Bi4PO4Br (C2/m) by MACE-MPA-0 (machine-learned potential) => unit cell volume 409.5 Å³, number of formula units Z 2
CoIrPt2 (#160) by r²SCAN => cell volume (hexagonal axes) 169.4 Å³, number of atoms in the cell 12
Ba2MgBi2 (#72) by r2SCAN+rVV10 => conventional cell volume (20 atoms) 783.0 Å³, volume per atom 39.15 Å³
Ta5C3P2 (#166) by PBEsol => unit cell volume (hexagonal axes, 30 atoms) 380.6 Å³
In2Ga4AsP5 (#8) by LDA => cell volume 528.0 Å³, number of formula units Z 2, volume per atom 22.00 Å³
Ti5Si3 (P63/mcm) by r²SCAN => cell volume V (Z = 2) 245.8 Å³, volume per atom 15.36 Å³
GePb3C6 (#8) by PET-MAD-S 1.6 (machine-learned potential) => cell volume V (20 atoms) 340.1 Å³
NbTiO4 (#119) by PBEsol => cell volume 145.5 Å³, number of atoms in the cell 12